DFT results

We ran LAK on CrTiCN (space group P4/mmm) (remark: another spin order may be lower) and found that its total magnetic moment per formula unit is 2.29 μB.
When Co3Al2Si (space group P-3m1) is calculated with MS1, the total spin moment is 1.50 μB per formula unit.
When AuSnSb7 (space group P3m1) is calculated with DFT-r2SCAN, the magnetic moment per formula unit is 0.00 μB.
We ran r2SCANh on Mg4ThTi5O16 (space group Cm) and found that its magnetic moment per formula unit is 0.00 μB.